DFT results

* SrLaMgTaO6 [Pc], O vacancy, site 2a at 0.0 0.48 0.79: r²SCAN with HSE06 band edges number of unpaired electrons in the +2 charge state 0.00, number of unpaired electrons in the +1 charge state 1, number of unpaired electrons in the 0 charge state 0.00, number of unpaired electrons in the -1 charge state 1
* La2MgPtO6 [P2_1/c], La_Pt defect: r²SCAN with HSE06 band edges (remark: further charges may be stable) number of unpaired electrons in the 0 charge state 1, number of unpaired electrons in the -1 charge state 0.00
* FePS [P2_1/c], As_S defect: r²SCAN with HSE06 band edges (remark: further charges may be stable) number of unpaired electrons in the +1 charge state 2, number of unpaired electrons in the -1 charge state 0.00
* orthorhombic BeSiN2 [Pna21], Si vacancy: r²SCAN with HSE06 band edges number of unpaired electrons in the -3 charge state 1, number of unpaired electrons in the -4 charge state 0.00
* RbDyS2 [R-3m], N_S defect: r²SCAN+rVV10 with HSE06 band edges number of unpaired electrons in the +2 charge state 1, number of unpaired electrons in the +1 charge state 0.00, number of unpaired electrons in the 0 charge state 1, number of unpaired electrons in the -1 charge state 0.00
* InAsSe3 [C2/m], Se_In defect: r²SCAN+rVV10 with HSE06 band edges number of unpaired electrons in the +1 charge state 0.00, number of unpaired electrons in the 0 charge state 1, number of unpaired electrons in the -1 charge state 0.00
* BaCu6Ge2S8 [Pbcm], Ge on Cu's site, site 8e at 0.44 0.59 0.55: r²SCAN with HSE06 band edges number of unpaired electrons in the +1 charge state 0.00, number of unpaired electrons in the 0 charge state 1, number of unpaired electrons in the -1 charge state 0.00
* Sr4AlNbO8 [P21/c], Ni on Nb's site: r²SCAN with HSE06 band edges number of unpaired electrons in the +1 charge state 0.00, number of unpaired electrons in the 0 charge state 1, number of unpaired electrons in the -1 charge state 0.00, number of unpaired electrons in the -2 charge state 1, number of unpaired electrons in the -3 charge state 2
* TiGeO4 [P2_1/c], v_Ge defect: r²SCAN with HSE06 band edges (remark: further charges may be stable) number of unpaired electrons in the +1 charge state 1, number of unpaired electrons in the -4 charge state 0.00
* Ag2ScInO4 [P-3m1], v_Sc defect: r²SCAN with HSE06 band edges (remark: further charges may be stable) number of unpaired electrons in the +1 charge state 0.00, number of unpaired electrons in the -1 charge state 0.00, number of unpaired electrons in the -2 charge state 1, number of unpaired electrons in the -3 charge state 0.00
* Al2Se3 [Cc], Be on Al's site, site 4a at 0.16 0.4 0.49: r²SCAN with HSE06 band edges (remark: further charges may be stable) number of unpaired electrons in the 0 charge state 1, number of unpaired electrons in the -1 charge state 0.00
* CaTe2O5 [P2_1/c], Ni_Te defect, site 4e at 0.35 0.14 0.49: r²SCAN with HSE06 band edges number of unpaired electrons in the +2 charge state 2, number of unpaired electrons in the -1 charge state 1, number of unpaired electrons in the -2 charge state 2, number of unpaired electrons in the -4 charge state 2
* ScIn(BO3)2 [R-3], vanadium substitutional on Sc: r²SCAN with HSE06 band edges (remark: further charges may be stable) number of unpaired electrons in the +2 charge state 0.00, number of unpaired electrons in the +1 charge state 1, number of unpaired electrons in the 0 charge state 2, number of unpaired electrons in the -1 charge state 3
* alpha-MoO3 [Pnma], interstitial Li: r²SCAN+rVV10 with HSE06 band edges (remark: further charges may be stable) number of unpaired electrons in the +1 charge state 0.00, number of unpaired electrons in the 0 charge state 1
* M-YTaO4 [C2/c], Y_i defect: r²SCAN with HSE06 band edges number of unpaired electrons in the -3 charge state 0.00
* BaIn2O4 [P2_1/c], v_In defect, site 4e at 0.44 0.25 0.45: r²SCAN with HSE06 band edges number of unpaired electrons in the +3 charge state 0.00, number of unpaired electrons in the +2 charge state 1, number of unpaired electrons in the +1 charge state 0.00, number of unpaired electrons in the 0 charge state 1, number of unpaired electrons in the -1 charge state 0.00, number of unpaired electrons in the -3 charge state 0.00
* LiSi2N3 [Cmc2_1], Si_Li defect: r²SCAN with HSE06 band edges number of unpaired electrons in the -3 charge state 0.00
* InP, Pb_In defect: r²SCAN+rVV10 with HSE06 band edges (remark: further charges may be stable) number of unpaired electrons in the +1 charge state 0.00, number of unpaired electrons in the 0 charge state 1
* CaZrGeO5 [P-1], N on O's site, site 2i at 0.31 0.89 0.63: r²SCAN with HSE06 band edges (remark: further charges may be stable) number of unpaired electrons in the +3 charge state 2, number of unpaired electrons in the +2 charge state 1, number of unpaired electrons in the +1 charge state 0.00, number of unpaired electrons in the 0 charge state 1, number of unpaired electrons in the -1 charge state 0.00
* Zn2GeSiN4 [I-4], Ge_Zn defect, site 2a at 0 0 0: r²SCAN with HSE06 band edges number of unpaired electrons in the +2 charge state 0.00, number of unpaired electrons in the +1 charge state 1, number of unpaired electrons in the 0 charge state 0.00
* monoclinic HfMo2O8 [C2/c], O_i defect: r²SCAN with HSE06 band edges number of unpaired electrons in the +2 charge state 2, number of unpaired electrons in the 0 charge state 0.00, number of unpaired electrons in the -2 charge state 0.00
* NaW2O5(AsO4) [P2_12_12_1], vanadium substitutional on W, site 4a at 0.11 0.11 0.65: r²SCAN with HSE06 band edges number of unpaired electrons in the +2 charge state 1, number of unpaired electrons in the +1 charge state 0.00, number of unpaired electrons in the -1 charge state 0.00
* Ba2SrWO6 [C2/m], K_Ba defect: r²SCAN with HSE06 band edges number of unpaired electrons in the +1 charge state 0.00, number of unpaired electrons in the 0 charge state 1, number of unpaired electrons in the -1 charge state 0.00
* fergusonite LaNbO4 [C2/c], interstitial La: r²SCAN with HSE06 band edges number of unpaired electrons in the +3 charge state 0.00, number of unpaired electrons in the +2 charge state 1, number of unpaired electrons in the +1 charge state 0.00, number of unpaired electrons in the 0 charge state 1, number of unpaired electrons in the -1 charge state 0.00